pyrargyrite (silver thioantimonite) (space group R3c, no. 161), negative charge carriers (e⁻); HSE06 with spin–orbit coupling; thermopower S with 1e+18 carriers/cm³ at 300 K -484 μV K⁻¹; thermopower S with 1e+19 carriers/cm³ at 300 K -289 μV K⁻¹; thermopower S with 1e+20 carriers/cm³ at 300 K -122 μV K⁻¹; thermopower S with 1e+21 carriers/cm³ at 300 K -38 μV K⁻¹
AgTiO(AsO4) (space group C2/c, no. 15), mobile holes (h⁺); r2SCAN with spin–orbit coupling (remark: The holes are so heavy that they may hop rather than move in bands, which the calculation assumes); thermopower S with 1e+18 carriers/cm³ at 300 K 756 μV K⁻¹; thermopower S with 1e+19 carriers/cm³ at 300 K 557 μV K⁻¹; thermopower S with 1e+20 carriers/cm³ at 300 K 359 μV K⁻¹; thermopower S with 1e+21 carriers/cm³ at 300 K 161 μV K⁻¹
hexagonal lanthana, mobile holes (h⁺); r2SCAN with spin–orbit coupling; thermopower S with 1e+18 carriers/cm³ at 300 K 765 μV K⁻¹; thermopower S with 1e+19 carriers/cm³ at 300 K 567 μV K⁻¹; thermopower S with 1e+20 carriers/cm³ at 300 K 369 μV K⁻¹; thermopower S with 1e+21 carriers/cm³ at 300 K 174 μV K⁻¹
ordered GaSe0.75S0.25 (space group P6_3mc, no. 186), mobile holes (h⁺); HSE06 with spin–orbit coupling; thermopower S with 1e+18 carriers/cm³ at 300 K 478 μV K⁻¹
silicon phosphide (space group R-3m, no. 166), mobile holes (h⁺); HSE06 with spin–orbit coupling; thermopower S with 1e+18 carriers/cm³ at 300 K 442 μV K⁻¹; thermopower S with 1e+19 carriers/cm³ at 300 K 247 μV K⁻¹; thermopower S with 1e+20 carriers/cm³ at 300 K 84 μV K⁻¹
MgSc2HfS6 (space group R3), holes; HSE06 with spin–orbit coupling; thermopower S with 1e+18 carriers/cm³ at 300 K 459 μV K⁻¹; thermopower S with 1e+19 carriers/cm³ at 300 K 271 μV K⁻¹; thermopower S with 1e+20 carriers/cm³ at 300 K 129 μV K⁻¹; thermopower S with 1e+21 carriers/cm³ at 300 K 56 μV K⁻¹
AgPtAsS2 (space group Cmc2_1, no. 36), mobile holes (h⁺); HSE06 with spin–orbit coupling; thermopower S with 1e+18 carriers/cm³ at 300 K 430 μV K⁻¹; thermopower S with 1e+19 carriers/cm³ at 300 K 237 μV K⁻¹; thermopower S with 1e+20 carriers/cm³ at 300 K 81 μV K⁻¹; thermopower S with 1e+21 carriers/cm³ at 300 K 35 μV K⁻¹
Ag3Ga3SiSe8 (space group P-4, no. 81), negative charge carriers (e⁻); r2SCAN with spin–orbit coupling; thermopower S with 1e+18 carriers/cm³ at 300 K -264 μV K⁻¹; thermopower S with 1e+19 carriers/cm³ at 300 K -101 μV K⁻¹; thermopower S with 1e+20 carriers/cm³ at 300 K -27 μV K⁻¹
magnesium aluminum oxide spinel (space group Fd-3m, no. 227), negative charge carriers (e⁻); HSE06 with spin–orbit coupling; thermopower S with 1e+18 carriers/cm³ at 300 K -372 μV K⁻¹; thermopower S with 1e+19 carriers/cm³ at 300 K -184 μV K⁻¹; thermopower S with 1e+20 carriers/cm³ at 300 K -54 μV K⁻¹
indium(III) oxide (space group Pnma, no. 62), mobile holes (h⁺); HSE06 with spin–orbit coupling; thermopower S with 1e+18 carriers/cm³ at 300 K 660 μV K⁻¹; thermopower S with 1e+19 carriers/cm³ at 300 K 463 μV K⁻¹; thermopower S with 1e+20 carriers/cm³ at 300 K 273 μV K⁻¹; thermopower S with 1e+21 carriers/cm³ at 300 K 122 μV K⁻¹
alpha-beryllium sulphate, mobile holes (h⁺); r2SCAN with spin–orbit coupling (remark: The holes are so heavy that they may hop rather than move in bands, which the calculation assumes); thermopower S with 1e+18 carriers/cm³ at 300 K 854 μV K⁻¹; thermopower S with 1e+19 carriers/cm³ at 300 K 655 μV K⁻¹; thermopower S with 1e+20 carriers/cm³ at 300 K 457 μV K⁻¹; thermopower S with 1e+21 carriers/cm³ at 300 K 261 μV K⁻¹
Sr3CaS4 (space group Cmmm), electrons; r2SCAN with spin–orbit coupling; thermopower S with 1e+18 carriers/cm³ at 300 K -499 μV K⁻¹; thermopower S with 1e+19 carriers/cm³ at 300 K -303 μV K⁻¹; thermopower S with 1e+20 carriers/cm³ at 300 K -128 μV K⁻¹; thermopower S with 1e+21 carriers/cm³ at 300 K -33 μV K⁻¹
CaAl2Te4 (space group P4/nbm, no. 125), mobile holes (h⁺); r2SCAN with spin–orbit coupling; thermopower S with 1e+18 carriers/cm³ at 300 K 548 μV K⁻¹; thermopower S with 1e+19 carriers/cm³ at 300 K 350 μV K⁻¹; thermopower S with 1e+20 carriers/cm³ at 300 K 159 μV K⁻¹; thermopower S with 1e+21 carriers/cm³ at 300 K 43 μV K⁻¹
AlVMoO7 (space group Pnma, no. 62), mobile holes (h⁺); HSE06 with spin–orbit coupling; thermopower S with 1e+18 carriers/cm³ at 300 K 684 μV K⁻¹; thermopower S with 1e+19 carriers/cm³ at 300 K 486 μV K⁻¹; thermopower S with 1e+20 carriers/cm³ at 300 K 289 μV K⁻¹; thermopower S with 1e+21 carriers/cm³ at 300 K 105 μV K⁻¹
double perovskite Ca2AlTaO6, negative charge carriers (e⁻); HSE06 with spin–orbit coupling; thermopower S with 1e+18 carriers/cm³ at 300 K -571 μV K⁻¹; thermopower S with 1e+19 carriers/cm³ at 300 K -375 μV K⁻¹; thermopower S with 1e+20 carriers/cm³ at 300 K -199 μV K⁻¹; thermopower S with 1e+21 carriers/cm³ at 300 K -82 μV K⁻¹
CaSb4Te7 (space group P-3m1, no. 164), mobile holes (h⁺); HSE06 with spin–orbit coupling; thermopower S with 1e+18 carriers/cm³ at 300 K 241 μV K⁻¹; thermopower S with 1e+19 carriers/cm³ at 300 K 121 μV K⁻¹; thermopower S with 1e+20 carriers/cm³ at 300 K 73 μV K⁻¹